Calculated properties

Calculations on K3Mn2Cl7 (I4/mmm, no. 139) with r2SCAN+U+rVV10 yield a Néel transition temperature of 73 K, a MFA critical temperature Tc of 142 K, a Curie–Weiss temperature of -170 K, a magnon bandwidth of 14 meV and a max. magnon speed of 7.3 km/s. Calculations on Ag(BF4)Cl (P4/nmm, no. 129) with r²SCAN yield a Néel transition temperature of 31 K, a MFA critical temperature Tc of 51 K, a Curie–Weiss temperature of -50 K, a magnon bandwidth of 115 meV, a max. magnon speed of 69 km/s and a minimum spin-wave velocity of 45 km/s.